DFT results

According to r²SCAN, Ti5Ta2Nb (space group Fmm2, No. 42) has a states at Fermi level with spin-orbit coupling of 1.21 per eV per atom and a cohesive energy with spin-orbit coupling of 5.48 eV/atom.
According to r²SCAN, YSbF8 (space group P21/m, No. 11) has a mean Bader charge (Y) of 2.43 e, a mean Bader charge (Sb) of 3.42 e and a mean Bader charge (F) of -0.73 e.
According to MACE-MPA-0+D3(BJ) (machine-learned potential), ordered GeIn0.5Ga0.5BiSe (space group P3m1, No. 156) (1 + 1 superlattice) has a bulk modulus of 32 GPa.
At the r²SCAN level, TaMoNi6 (space group Pmm2, No. 25) shows a states at the Fermi level of 0.66 per eV per atom.
According to r²SCAN, Tb2B2C3 (space group Cmmm, No. 65) (remark: elastically unstable) has an elastic constant (C11) of 294 GPa, an elastic constant (C12) of -4.8 GPa, an elastic constant (C13) of 104 GPa, an elastic constant (C22) of 650 GPa, an elastic constant (C23) of 27.5 GPa and an elastic constant (C33) of 277 GPa.
At the HSE06 level, Li on the Cd site (Li(Cd)) in ordered Cd0.5Zn0.5Te (space group Cm, No. 8) (site 2a at 0.24 0 0.74) shows a transition level above valence band (0/-1) of 0.04 eV and a transition level below conduction band (0/-1) of 1.79 eV.
At the r²SCAN level, ScAgAuAl (space group F-43m) shows a unscreened plasma energy of free electrons of 4.96 eV, a lowest plasmon of 12.57 eV, a plasmonic quality −ε1/ε2 at 633 nm of 0.14, a sunlight absorbed by an opaque piece of 44 %, a daylight through a 10 nm film of 29 % and a mean interband ε2 from 800 to 2500 nm of 23.
According to r²SCAN, Zr3CrMn8 (space group P1, No. 1) has a resistivity times mean free path along worst axis of 50.0 ×10⁻¹⁶ Ω m² and a spin polarisation of current of 15 %.
At the r2SCAN + SOC level, AgAs2 (space group P21/c) (remark: The undoped crystal's own electrons and holes change the coefficient by 10 μV/K or more up to 10¹⁸ per cm³ at 600 K and up to 10¹⁹ at 900 K, and the second set's often at heavier doping and lower temperature too. Those values, of which some even have their sign reversed, hang on the gap, and on giving electrons and holes the same relaxation time. r2SCAN usually makes a gap too narrow. HSE06 gives these bands a gap of 0.95 eV) shows a undoped conductivity over relaxation time (third, 300 K) of 3.1e-05 ×10¹⁸ per Ω m s, a undoped conductivity over relaxation time (third, 600 K) of 0.025 ×10¹⁸ per Ω m s and a undoped conductivity over relaxation time (third, 900 K) of 0.32 ×10¹⁸ per Ω m s.
According to r2SCAN+rVV10, R-3m Sb(0001) on Fm-3m CaTe(100) (remark: this method failed a lab check: work of separation) has a work of separation of 0.323 J/m².
According to r²SCAN, BiNiIO6 (space group P-31c, No. 163) has a Neel temperature of 4.6 K, a mean field temperature of 9.0 K, a Curie Weiss temperature of -21 K, a magnon bandwidth of 3.8 meV, a fastest magnon speed of 2.5 km/s and a slowest magnon speed of 0.53 km/s.
According to r²SCAN, Si(PO4)(OH) (space group C2/c, No. 15) has a field gradient Vzz (P) of 1.56 ×10²¹ V/m² and a field gradient's asymmetry (P) of 0.62.
According to r2SCAN shifted to the HSE06 gap, Rb4PbO4 (space group P-1, No. 2) has a refractive index at 589 nm (at 41° from c) of 1.81, a refractive index at 589 nm (at 6° from b) of 1.83 and a refractive index at 589 nm (at 40° from a) of 1.86.
At the r²SCAN level, NiRhAs (space group P4/nmm, No. 129) shows a mean phonon frequency (Ni) of 204 cm-1, a mean phonon frequency (Rh) of 137 cm-1 and a mean phonon frequency (As) of 202 cm-1.
At the MVS level, a neutral N interstitial in Ti6N5 (space group C2/m) (33-atom cell) shows a density of states within about 0.4 eV of the Fermi level of 0.411 states/eV per atom.
According to HSE06 + SOC, electrons in K3ZnH5 (space group I4/mcm, No. 140) has a Seebeck coefficient at 900 K (doping 1e+18 per cm³) of -704 μV/K, a Seebeck coefficient at 900 K (doping 1e+19 per cm³) of -506 μV/K, a Seebeck coefficient at 900 K (doping 1e+20 per cm³) of -309 μV/K and a Seebeck coefficient at 900 K (doping 1e+21 per cm³) of -131 μV/K.
According to HSE06 + SOC, holes in melilite-type Y2Be2GeO7 has a highest power factor over relaxation time (300 K) of 18 ×10¹⁰ W/(m K² s), a highest power factor over relaxation time (600 K) of 20 ×10¹⁰ W/(m K² s) and a highest power factor over relaxation time (900 K) of 20 ×10¹⁰ W/(m K² s).
At the r2SCAN + SOC level, holes in tetragonal SrHfO3 (space group I4/mcm, No. 140) shows a highest power factor over relaxation time (300 K) of 32 ×10¹⁰ W/(m K² s), a highest power factor over relaxation time (600 K) of 58 ×10¹⁰ W/(m K² s) and a highest power factor over relaxation time (900 K) of 70 ×10¹⁰ W/(m K² s).
At the r2SCAN+rVV10 with HSE06 band edges level, AlInN2(110) [Pmc21] [wurtzite (10-10)] on a BaS3(101) [P-421m] substrate shows a valence offset (film less substrate) of -0.09 eV and a conduction offset (film less substrate) of -0.03 eV.
According to r2SCAN+rVV10, TlMgBr2Cl (space group P4/mmm) has a hole mass (in the ab plane) of 0.87 m_e and a hole mass (along c) of 6.0 m_e.
According to r²SCAN, AcPtH2 (space group R-3m, No. 166) has a unscreened plasma energy of free electrons of 4.35 eV, a least unscreened plasma energy over polarisations of 4.26 eV, a lowest plasmon of 2.26 eV, a width of clear window above plasmon of 0.00 eV, a plasmonic quality −ε1/ε2 at 633 nm of 0.73 and a sunlight absorbed by an opaque piece of 53 %.
At the r²SCAN level, ZrMoN (space group P4/nmm) shows a plasma energy of 5.0 eV, a root mean square Fermi speed of 0.55 ×10⁶ m/s, a states of both spins at Fermi level of 0.42 per eV per atom, an electron phonon coupling lambda of 0.47, a transport electron phonon coupling of 0.49 and a phonon energy below which half of the transport coupling lies of 27 meV.
According to r²SCAN, MgZn2S3 (space group Imm2) (at 300 K) has a frequency below which heat is carried in 100 nm grains (50%) of 67 cm-1 and a frequency below which heat is carried in 100 nm grains (90%) of 142 cm-1.
According to r²SCAN, TaCrIr2 (space group P4/mmm, No. 123) has a quadrupole coupling size (Cr) of 3.85 MHz and a highest NQR line (Cr) of 1.93 MHz.
According to rMS-RPBEl, Y2CuZn (space group P4/mmm, No. 123) has a density of states within about 0.2 eV of the Fermi level of 0.780 states/eV per atom and a mean Fermi velocity of 3.744 10⁵ m/s.
According to Boltzmann equation in r2SCAN, CaSnTeO6 (space group P312) has a ratio of the best direction's lattice thermal conductivity to the worst's at 300 K by the Boltzmann equation in r2SCAN of 2.41, a lattice thermal conductivity in its worst direction at 300 K by the Boltzmann equation in r2SCAN of 5.20 W/(m K), a mean width of the phonons, as a share of their frequency, in r2SCAN at 300 K of 0.9 % and a mean lattice thermal conductivity at 300 K by the Boltzmann equation in r2SCAN of 10.10 W/(m K).
According to r²SCAN, Cu2GeS3 (space group Cmc21, No. 36) has a distance to the next valence band of 0.00 eV.
At the r2SCAN+U level, BaCrSbO6 (space group P312, No. 149) shows a mean Bader charge (Ba) of 1.72 e, a mean Bader charge (Cr) of 2.20 e, a mean Bader charge (Sb) of 3.03 e and a mean Bader charge (O) of -1.16 e.
According to r²SCAN, Ca2Ir2Ga3 (space group C2/m, No. 12) has a states at Fermi level with spin-orbit coupling of 0.41 per eV per atom.
According to vdW-DF3-opt1, a (100) film of Pb2SnS3 (about 8 Å thick ({110} on the underlying cubic axes), with Cd for the outermost Pb) has an electron affinity of 4.4 eV.
At the r²SCAN level, Rb3B6O10Cl (space group R3m, No. 160) shows a nearest neighbours (B–O) of 1.36 Å, a nearest neighbours (Rb–O) of 2.85 Å and a nearest neighbours (Rb–Cl) of 3.34 Å.
According to HSE06+D3, GeCl3F3Si (space group C2/m, No. 12) (at 1 GPa) has a calculated smallest direct gap of 6.367 eV and a hole mass (harmonic mean over directions) of 1.835 m_e.